Computed values

BeCr2O4 in Fd-3m; r²SCAN; magnetic moment 0.00 μB/formula unit
RaBaFeTeO₆ in I4̄m2, tetragonal; r2SCAN+U; magnetic moment 0.00 μB/formula unit
CrCuTe₄ in P2/m, monoclinic; r2SCAN+rVV10 (remark: other calculations of this phase find no net moment); magnetic moment 2.87 μB/formula unit
Mn₄SbTe₄ in I4̄, tetragonal; r²SCAN; magnetic moment 17.00 μB/formula unit
YFeNi₄Se₈ in F4̄3m, cubic; GGA-PBE (remark: another spin order may be lower); magnetic moment 0.75 μB/formula unit
Sc₃Hf₃FeAs₂ in P6̄2m, hexagonal; r²SCAN; magnetic moment 3.24 μB/formula unit
Cs₂ICl in Fm3̄m, cubic; r2SCAN+rVV10; magnetic moment 0.00 μB/formula unit
Y₃Ni₈ in Im3̄m, cubic; r²SCAN; magnetic moment 1.49 μB/formula unit
Mn₂VMoO₈ in C2/m, monoclinic; PBE+U (remark: another spin order may be lower); magnetic moment 9.0 μB/formula unit
LaVGe in P4/nmm, tetragonal; r²SCAN; magnetic moment 0.00 μB/formula unit
Ni₂PtCu₂Al₅ in P3m1, trigonal; r²SCAN; magnetic moment 0.00 μB/formula unit
Li5BiO in P212121; r²SCAN; magnetic moment 0.00 μB/formula unit
Li2CeSbS4 in Imma; r²SCAN; magnetic moment 1.00 μB/formula unit
AuCu3-type YbIn₃; r²SCAN; magnetic moment 0.00 μB/formula unit
CaGdTi₃N₅ in R3m, rhombohedral; r²SCAN (remark: the magnetic order is undecided); magnetic moment 6.93 μB/formula unit
Cr₂IrB₂ in Pnnm, orthorhombic; r²SCAN; magnetic moment 0.31 μB/formula unit
Hg2ZnIn6P7S2 in Imm2; r2SCAN+rVV10; magnetic moment 0.00 μB/formula unit
FeAsO3 in Pnma; r2SCAN+U; magnetic moment 0.00 μB/formula unit
Rb₂MgHgF₆ in Fm3̄m, cubic; r²SCAN; magnetic moment 0.00 μB/formula unit
Pr₃HoO₆ in R3̄, rhombohedral; r²SCAN (remark: 4f moments left out); magnetic moment 0.00 μB/formula unit
La₇Fe₄Ni₁₂ in I4̄2m, tetragonal; GGA-PBE (remark: another spin order may be lower); magnetic moment 9.22 μB/formula unit
MgAlAsSe in R3m, rhombohedral; r²SCAN; magnetic moment 0.00 μB/formula unit
Mn₃P₂O₈ in P2₁/c, monoclinic; r²SCAN; magnetic moment 5.00 μB/formula unit
MgNiSb2O7 in P-1; r2SCAN+U; magnetic moment 0.00 μB/formula unit
NaLu2CuSe4 in R3m; r2SCAN+rVV10; magnetic moment 0.00 μB/formula unit
BaLa3O3 in P4/nmm; r²SCAN (remark: the magnetic order is undecided); magnetic moment 0.19 μB/formula unit
Co₄Be₃ in R3̄, rhombohedral; r²SCAN; magnetic moment 3.75 μB/formula unit
Cu₂HgSnTe₄ in I4̄2m, tetragonal; HSE; magnetic moment 0.00 μB/formula unit
InAl₃N₄ in Pmn2₁, orthorhombic; r²SCAN; magnetic moment 0.00 μB/formula unit
Cs2TiGe3O9 in R32; r2SCAN+rVV10; magnetic moment 0.00 μB/formula unit
α-CsPbI3 in Pm-3m; r2SCAN+rVV10; magnetic moment 0.00 μB/formula unit
InWN₃ in I2₁2₁2₁, orthorhombic; r²SCAN; magnetic moment 0.00 μB/formula unit